LDA run on HfZrMoAu [F-43m, #216] finished: unit-cell volume = 285.8 Å³, number of atoms in the cell = 16, volume per atom = 17.86 Å³
GGA-PBEsol run on MnCoAs4 [P2/m, #10] finished: unit-cell volume (Z = 1) = 89.98 Å³
r2SCAN+rVV10 run on C10H9Cl4N3Pt [P2_1/m, #11] finished: unit-cell volume = 635.6 Å³, number of formula units Z = 2, volume per atom = 11.77 Å³
PET-OMat-S+D3(BJ) (machine-learned potential) run on C3H9In [P4_2/n, #86] finished: unit-cell volume = 1023 Å³, number of formula units Z = 8, volume per atom = 9.836 Å³
SevenNet-0 (machine-learned potential) run on Ti3Si [Pm-3n, #223] finished: unit-cell volume = 123.7 Å³, number of formula units Z = 2
r²SCAN run on SrSnS2 [P2_1/m, #11] finished: unit-cell volume (8 atoms) = 214.2 Å³
LDA run on Pb7S5Se2 [R-3m, #166] finished: unit-cell volume (hexagonal axes, 42 atoms) = 1058 Å³
GGA-PBEsol run on Ta3Co2Cu [P4/mmm, #123] finished: unit-cell volume (6 atoms) = 83.72 Å³
PET-MAD-S 1.6 (machine-learned potential) run on rocksalt ScBi [Fm-3m, #225] finished: unit-cell volume = 218.4 Å³, number of formula units Z = 4
r2SCAN+U+rVV10 run on Na2CrBr4 [C2/m, #12] finished: unit-cell volume (14 atoms) = 386.8 Å³
r²SCAN run on Be11PtSe12 [Fdd2, #43] finished: unit-cell volume = 4627 Å³, number of formula units Z = 8, volume per atom = 24.10 Å³
r²SCAN run on NaVTeO6 [P2_1, #4] finished: unit-cell volume = 216.7 Å³, number of atoms in the cell = 18
LDA run on ordered Hg0.5Zn0.5O [R3m, #160] finished: unit-cell volume (hexagonal axes, 12 atoms) = 164.7 Å³
PET-OMAD-S (machine-learned potential) run on Ti2In [P6_3/mmc, #194] finished: unit-cell volume (6 atoms) = 107.5 Å³
r²SCAN run on Ba4Hf3O10 [I4/mmm, #139] finished: unit-cell volume (Z = 2) = 526.0 Å³
PET-OMAD-S (machine-learned potential) run on TiTaVC2 [R3m, #160] finished: unit-cell volume (hexagonal axes, 15 atoms) = 170.4 Å³